cubic Li₂CuBi in Fm3̄m, No. 225 was studied in RPBE, where its unit cell volume equals 290.6 Å³, its number of atoms in the cell equals 16 and its volume per atom equals 18.16 Å³.

trigonal MgMn₂As₂ in P3̄m1, No. 164 was studied in HSE, where its unit cell volume equals 100.9 Å³ and its number of atoms in the cell equals 5.

wurtzite indium nitride was studied in LDA, where its unit cell volume equals 59.93 Å³ and its number of atoms in the cell equals 4.

Within r²SCAN, Sc4InAl3N8 in R3m is found to have a unit cell volume (hexagonal axes) of 497.4 Å³ and a number of formula units Z of 3.

Within r²SCAN, rhombohedral Li₂MnReO₆ in R3, No. 146 is found to have a unit cell volume (hexagonal axes, Z = 6) of 598.8 Å³.

Within HSE, gallium antimonide-I is found to have a unit cell volume (Z = 4) of 231.4 Å³.

312 MAX phase Ti₃GeC₂ was studied in r²SCAN, where its unit cell volume (12 atoms) equals 147.2 Å³ and its volume per atom equals 12.27 Å³.

Within PET-OMat-S (machine-learned potential), trigonal Ca₂SbI in P3m1, No. 156 is found to have a unit cell volume (4 atoms) of 158.4 Å³.

Within optB88-vdW, VCdI4 in C2/m is found to have a unit cell volume (Z = 2) of 413.5 Å³.

monoclinic Ti₂MoWS₈ in Pm, No. 6 was studied in rev-vdW-DF2, where its unit cell volume equals 218.6 Å³ and its number of formula units Z equals 1.

tetragonal Zr₄InSn₇ in I4̄m2, No. 119 was studied in r²SCAN, where its unit cell volume equals 551.3 Å³ and its number of atoms in the cell equals 24.

Within HISS, trigonal Sc₂GaN₃ in P3m1, No. 156 is found to have a unit cell volume of 79.55 Å³, a number of formula units Z of 1 and a volume per atom of 13.26 Å³.